At the DFT (LDA) level, LiNi3 [Pm-3m] (remark: doubtful) shows a cell volume V (Z = 1) of 39.81 Å³ and a volume per atom of 9.954 Å³. At the DFT-r2SCAN level, NaPb2HoO6 [Pmc21, No. 26] shows a cell volume of 267.6 Å³, a number of formula units Z of 2 and a volume per atom of 13.38 Å³. According to DFT-r2SCAN, Th3N4 [R-3m, No. 166] has a unit-cell volume (hexagonal axes) of 357.0 Å³, a number of atoms in the cell of 21 and a volume per atom of 17.00 Å³. At the optPBE-vdW level, ZnAl2GeN4 [I-42m] shows a unit-cell volume of 179.6 Å³ and a number of atoms in the cell of 16. According to r²SCAN+rVV10, (H3O)NO3 [R-3] has a volume of the conventional unit cell (hexagonal axes, Z = 6) of 430.1 Å³ and a volume per atom of 8.960 Å³. At the DFT-r2SCAN level, HfSnO [P3m1, No. 156] shows a volume of the unit cell of 63.42 Å³ and a number of formula units Z of 1. At the SevenNet-l3i5+D3(BJ) (machine-learned potential) level, BaTiNb2O8 [C2/m, No. 12] shows a unit cell volume (24 atoms) of 397.8 Å³. According to DFT (LDA), wurtzite HgS [P63mc, No. 186] has a unit cell volume of 96.94 Å³, a number of atoms in the cell of 4 and a volume per atom of 24.23 Å³.